Within r2SCAN + spin-orbit coupling, TaFe₂B₂ (space group #139) is found to have a m_orb(Ta) for M ∥ c of 0.010 μ_B, a m_orb(Fe) for M ∥ c of 0.039 μ_B, a m_orb(B) for M ∥ c of 0.003 μ_B, an orbital magnetic moment of tantalum with spins along the a axis of 0.005 μ_B and an orbital magnetic moment of iron with spins along the a axis of 0.058 μ_B.

VCrNi₁₄ (space group #123) was studied in r2SCAN + spin-orbit coupling, where its m_orb(V) for M ∥ c equals -0.013 μ_B and its orbital magnetic moment of vanadium with spins along the a axis equals -0.006 μ_B.